Computed values

Nb6VAl (space group Pm-3) by r²SCAN -> saturation magnetisation μ_0M_s 0.10 T, electron spin polarisation at ε$_{F}$ -20 %
C$_{10}$H$_{20}$CuN$_{2}$O$_{4}$ (space group P1) by r2SCAN+rVV10 -> saturation magnetisation μ_0M_s 0.041 T
VZn$_{2}$Rb$_{3}$F$_{9}$ (space group P-3m1) by r2SCAN+U -> saturation magnetisation μ_0M_s 0.17 T
RbPbMoF6 (space group Imma) by r2SCAN+U -> saturation magnetisation μ_0M_s 0.21 T
RuRb$_{3}$F$_{6}$ (space group P-1) by r²SCAN -> saturation magnetisation μ_0M_s 0.062 T
SnGa$_{3}$Sr$_{4}$ (space group Pmm2) by r²SCAN -> saturation magnetisation μ_0M_s 0.024 T, electron spin polarisation at ε$_{F}$ -4 %
Eu$_{4}$As$_{2}$O (space group I4/mmm) by r2SCAN+rVV10 -> saturation magnetisation μ_0M_s 1.86 T, electron spin polarisation at ε$_{F}$ 97 %
Pu$_{2}$KCl$_{6}$ (space group P-31m) by r2SCAN+rVV10 -> saturation magnetisation μ_0M_s 0.44 T, electron spin polarisation at ε$_{F}$ 100 %
Ni$_{8}$Mg$_{2}$YLa (space group R3m) by r²SCAN -> saturation magnetisation μ_0M_s 0.079 T, electron spin polarisation at ε$_{F}$ -45 %
NpAc$_{3}$K$_{4}$S$_{8}$ (space group R-3m) by r2SCAN+rVV10 -> saturation magnetisation μ_0M_s 0.098 T
BaAg4Cu3F12 (space group Im-3) by r²SCAN -> saturation magnetisation μ_0M_s 0.12 T
VTi$_{3}$ (space group Fm-3m) by r²SCAN -> saturation magnetisation μ_0M_s 0.044 T, electron spin polarisation at ε$_{F}$ -41 %
Rh$_{9}$Co$_{2}$Cr (space group P4/mmm) by r²SCAN -> saturation magnetisation μ_0M_s 0.37 T, electron spin polarisation at ε$_{F}$ -33 %
FeCu$_{3}$O$_{6}$ (space group Ibca) by r2SCAN+U (remark: the magnetic order is undecided) -> saturation magnetisation μ_0M_s 0.12 T, magnitude of the spin polarisation P at the Fermi energy 100 %, ferromagnetic stabilization energy relative to the lowest competing magnetic order -79 meV per magnetic atom
SnZn$_{4}$La$_{5}$ (space group P4/mmm) by r²SCAN -> saturation magnetisation μ_0M_s 0.00 T, electron spin polarisation at ε$_{F}$ -3 %
Mo$_{6}$Fe$_{6}$LaSr$_{11}$O$_{36}$ (space group P1) by r2SCAN+U -> saturation magnetisation μ_0M_s 0.14 T
InV4Se8 (space group F-43m) by r²SCAN -> saturation magnetisation μ_0M_s 0.28 T
V$_{3}$BO$_{6}$ (space group Pnma) by r2SCAN+U -> saturation magnetisation μ_0M_s 0.72 T
PuCuF$_{6}$ (space group P-1) by r²SCAN -> saturation magnetisation μ_0M_s 0.30 T
MnNi15Al4 (space group P4/mmm) by r²SCAN -> saturation magnetisation μ_0M_s 0.48 T, electron spin polarisation at ε$_{F}$ -44 %
YPu2Br6 (space group C2/m) by r2SCAN+rVV10 -> saturation magnetisation μ_0M_s 0.51 T, electron spin polarisation at ε$_{F}$ 86 %
AuY$_{8}$Sb$_{3}$Te$_{4}$ (space group R-3m) by r2SCAN+rVV10 -> saturation magnetisation μ_0M_s 0.022 T, electron spin polarisation at ε$_{F}$ -48 %
PtNi$_{2}$ (space group C2/m) by r²SCAN -> saturation magnetisation μ_0M_s 0.61 T, electron spin polarisation at ε$_{F}$ -74 %
PuLa$_{2}$Li$_{3}$Se$_{6}$ (space group C2/m) by r2SCAN+rVV10 -> saturation magnetisation μ_0M_s 0.19 T
FeNi2InN (space group P4/mmm) by r²SCAN -> saturation magnetisation μ_0M_s 0.46 T, electron spin polarisation at ε$_{F}$ -8 %
Pt$_{2}$NiB (space group Pnma) by r²SCAN -> saturation magnetisation μ_0M_s 0.13 T, electron spin polarisation at ε$_{F}$ -45 %
AuPd$_{2}$Sc$_{5}$ (space group I4/mcm) by r²SCAN -> saturation magnetisation μ_0M_s 0.037 T, electron spin polarisation at ε$_{F}$ 6 %
Tutton salt K$_{2}$Co(SeO$_{4}$)$_{2}$·6H$_{2}$O by r2SCAN+U -> saturation magnetisation μ_0M_s 0.10 T
Ru$_{2}$WTa$_{3}$ (space group P4/mmm) by r²SCAN -> saturation magnetisation μ_0M_s 0.037 T, electron spin polarisation at ε$_{F}$ 36 %
Mn$_{3}$O$_{2}$F$_{4}$ (space group P2$_{1}$/c) by r2SCAN+U -> saturation magnetisation μ_0M_s 1.46 T, electron spin polarisation at ε$_{F}$ 100 %
Ag$_{2}$CaF$_{5}$ (space group Pbcn) by r²SCAN -> saturation magnetisation μ_0M_s 0.094 T, electron spin polarisation at ε$_{F}$ -100 %
Mg2MnIn3S8 (space group C2/m) by r²SCAN -> saturation magnetisation μ_0M_s 0.15 T, electron spin polarisation at ε$_{F}$ 100 %